First-principles data

A15 Nb3Al (Pm-3n) was studied in hybrid DFT (HSE06), where its unit-cell volume (Z = 2) equals 138.0 Å³.

Within DFT (PBEsol), Co7Ga (Fm-3m) is found to have a conventional cell volume (32 atoms) of 342.2 Å³.

Within r2SCAN+rVV10, Hf2TeSe3 (P-3m1) is found to have a unit cell volume of 322.4 Å³, a number of formula units Z of 2 and a volume per atom of 26.87 Å³.

Ag (C2/m) was studied in DFT (PBEsol), where its volume of the conventional unit cell equals 33.27 Å³, its number of atoms in the cell equals 2 and its volume per atom equals 16.64 Å³.